Calculated properties

1. Cu3SiTe4 (No. 121): r2SCAN+rVV10 conventional cell volume 404.0 Å³, number of atoms in the cell 16, volume per atom 25.25 Å³
2. Ni2In3 (No. 164): DFT (LDA) unit cell volume (Z = 1) 83.94 Å³, volume per atom 16.79 Å³
3. Ti10NbW3N14 (P1): DFT-r2SCAN cell volume 272.4 Å³, number of formula units Z 1
4. stannic selenide (No. 227): SevenNet-0 (machine-learned potential) unit cell volume 1351 Å³, number of atoms in the cell 48
5. MgCdS2 (Cm): DFT-r2SCAN unit cell volume 383.5 Å³, number of formula units Z 4, volume per atom 23.97 Å³
6. EuPdSn (Pnma): PBE+U volume of the conventional unit cell (Z = 4) 296.6 Å³
7. CdZnTe2 (I-42d): DFT-PBEsol unit-cell volume 493.5 Å³, number of formula units Z 4
8. SrMgRh (No. 189): DFT-r2SCAN volume of the conventional unit cell 208.3 Å³, number of formula units Z 3